Calculations on TeSe4 in Cc with r²SCAN+rVV10 (remark: elastically unstable) yield a density of 4.58 g/cm³.